BePuF<sub>5</sub> (No. 15) / r²SCAN / cell volume (28 atoms) 471.0 Å³